Formula; Symmetry; Method; Result
Mg₄Zn₄P₁₂ON₂₄; Cm, #8; r2SCAN+rVV10; unit cell volume (Z = 2) 1044 Å³
IrPt₂Zn; P4/mmm, #123; r2SCAN; "cell volume V 58.10 Å³; number of atoms in the cell 4"
Ta2CrRe; Fm-3m; r2SCAN; unit cell volume (Z = 4) 249.3 Å³
GeBiGaTe₄; I4̄m2, #119; WC; unit cell volume (Z = 2) 421.7 Å³
ScTi₄N₅; Immm, #71; r2SCAN; "unit cell volume (Z = 2) 196.0 Å³; volume per atom 9.800 Å³"
face-centered cubic molybdenum; -; optB88-vdW; cell volume V (4 atoms) 64.63 Å³
LiHgSnSb₂; P4̄m2, #115; PBE; "volume of the conventional unit cell 157.9 Å³; number of atoms in the cell 5"
CdZnSeTe; Pmm2; LDA; unit cell volume (4 atoms) 108.5 Å³
Cs3WO3F3; R3; r2SCAN; cell volume V (hexagonal axes, 30 atoms) 648.8 Å³
In₅P₂As₂Sb; Imm2, #44; PBEsol; "cell volume 564.5 Å³; number of formula units Z 2"
zirconium mononitride; P6₃/mmc, #194; PBE; "volume of the conventional unit cell 50.51 Å³; number of atoms in the cell 4"
hexagonal hafnium diboride; -; r2SCAN; "cell volume V 29.65 Å³; number of formula units Z 1"
ordered W₀.₅Mo₀.₅O₃; Pm, #6; rVV10; conventional cell volume (8 atoms) 102.9 Å³
cubic ScPb2TaO6; Fm-3m; PBE; "cell volume V 550.1 Å³; number of atoms in the cell 40"
sodium triniobate; P2₁/c, #14; r2SCAN; "unit cell volume 586.6 Å³; number of formula units Z 4; volume per atom 12.22 Å³"
FeRhCo₂; I4̄m2, #119; PBEsol; cell volume V (8 atoms) 91.97 Å³